Computed values

r²SCAN+U run on Mn6Mg4CsO15 (Im-3m, cubic) finished: reflectance at 450 nm = 16 %, reflectance at 550 nm = 10 %, reflectance at 633 nm = 8 %, reflectance at 650 nm = 7 %
r2SCAN run on Ir3Rh3Ti2 (Pmmm, orthorhombic) finished: reflectance at 450 nm = 67 %, reflectance at 550 nm = 65 %, reflectance at 633 nm = 62 %, reflectance at 650 nm = 62 %
r2SCAN run on In3Ca4Ge4 (C2/m, monoclinic) finished: reflectance at 450 nm = 56 %, reflectance at 550 nm = 53 %, reflectance at 633 nm = 52 %, reflectance at 650 nm = 53 %
r2SCAN run on Pd4SrSi12 (Im-3, cubic) finished: reflectance at 450 nm = 55 %, reflectance at 550 nm = 58 %, reflectance at 633 nm = 54 %, reflectance at 650 nm = 53 %
r2SCAN run on Zn2PtBa (R3m, rhombohedral) finished: reflectance at 450 nm = 40 %, reflectance at 550 nm = 59 %, reflectance at 633 nm = 60 %, reflectance at 650 nm = 59 %
r2SCAN run on YScCS (R3m) finished: reflectance at 450 nm = 31 %, reflectance at 550 nm = 36 %, reflectance at 633 nm = 35 %, reflectance at 650 nm = 35 %
r2SCAN run on PtRhHfSc (F-43m, cubic) finished: reflectance at 450 nm = 26 %, reflectance at 550 nm = 38 %, reflectance at 633 nm = 68 %, reflectance at 650 nm = 70 %
r2SCAN run on MoV2Ti (P4/mmm, tetragonal) finished: reflectance at 450 nm = 54 %, reflectance at 550 nm = 56 %, reflectance at 633 nm = 58 %, reflectance at 650 nm = 58 %
r2SCAN run on Zr4BN2 (Cmcm, orthorhombic) finished: reflectance at 450 nm = 45 %, reflectance at 550 nm = 46 %, reflectance at 633 nm = 51 %, reflectance at 650 nm = 52 %
r2SCAN run on ordered Pd7In0.5Ga0.5 (P4/mmm, tetragonal) finished: reflectance at 450 nm = 60 %, reflectance at 550 nm = 65 %, reflectance at 633 nm = 69 %, reflectance at 650 nm = 69 %
r2SCAN run on Mg2Ir5AlSi2 (P4/mbm) finished: reflectance at 450 nm = 43 %, reflectance at 550 nm = 53 %, reflectance at 633 nm = 55 %, reflectance at 650 nm = 56 %
r2SCAN run on AuNi2Sc2 (P4/mbm, tetragonal) finished: reflectance at 450 nm = 50 %, reflectance at 550 nm = 53 %, reflectance at 633 nm = 56 %, reflectance at 650 nm = 56 %